Computed values

Task: estimate the r²SCAN result for Ba₃CuNb₂O₉ (C2/m).
Answer: gap slope with pressure -7.6 meV/GPa, calculated gap slope with log volume 1.07 eV, calculated least direct gap slope with log volume 1.14 eV, log moment slope with log volume -0.07 and hydrostatic bulk modulus 139 GPa

Q: What does r2SCAN+rVV10 give for Na₂MnSnS₄ (C2)?
A: The electron mass (at 10° from the normal to the bc plane) is 0.47 m_e, the electron mass (along b) is 0.54 m_e and the electron mass (at 10° from c) is 0.66 m_e.

Q: What does r2SCAN+U give for Sr₁₈Ni₁₃O₄₂ (P1)?
A: The energy above hull is 22 meV/atom and the density is 5.40 g/cm³.

Task: estimate the r2SCAN + spin-orbit coupling result for BeZnSn₂As₄ (I4̄) (remark: The undoped crystal's own electrons and holes change the coefficient by 10 μV/K or more up to 10¹⁸ per cm³ at 900 K, and the second set's often at heavier doping and lower temperature too. Those values hang on the gap, and on giving electrons and holes the same relaxation time. r2SCAN usually makes a gap too narrow. HSE06 gives these bands a gap of 1.09 eV).
Answer: undoped conductivity over relaxation time (600 K) 0.0031 ×10¹⁸ per Ω m s and undoped conductivity over relaxation time (900 K) 0.070 ×10¹⁸ per Ω m s

Q: What does r2SCAN+rVV10 with HSE06 band edges give for C on P's site in Sr3AlP3 (Cmce) (site 8f at 0 0.21 0.4)?
A: The zero phonon line (electron capture at charge 0) is 1.06 eV, the relaxation energy (electron capture at charge 0) is 0.41 eV, the mean phonon energy (electron capture at charge 0) is 38 meV, the lower bound on the Huang Rhys factor (electron capture at charge 0) is 10.9, the classical barrier to nonradiative capture (electron capture at charge 0) is 0.26 eV and the emission peak if radiative (electron capture at charge 0) is 0.65 eV.

Task: estimate the r2SCAN with HSE06 band edges result for a native Ge interstitial (Geᵢ) in ordered Sn₀.₅Ge₀.₅O₂ (Cmmm) (under the most favorable growth conditions for the defect) (remark: further charges may be stable).
Answer: formation energy with Fermi level at valence band top (charge +4) -5.46 eV, formation energy with Fermi level at valence band top (charge +3) -2.49 eV, formation energy with Fermi level at valence band top (charge +2) -0.95 eV, formation energy with Fermi level at valence band top (charge +1) 1.94 eV and formation energy with Fermi level at valence band top (charge 0) 4.89 eV

Q: What does r2SCAN+rVV10 and r2SCAN give for GaS (R3m)?
A: The electron Frohlich coupling is 0.574, the electron polaron binding is 25 meV, the electron polaron mass is 0.52 m_e, the hole Frohlich coupling is 0.746, the hole polaron binding is 33 meV and the hole polaron mass is 0.63 m_e.

Task: estimate the r²SCAN result for Fe₅Pt₄ (I4/mmm).
Answer: reflectance (450 nm) 58 %, reflectance (550 nm) 60 %, reflectance (633 nm) 62 % and reflectance (650 nm) 61 %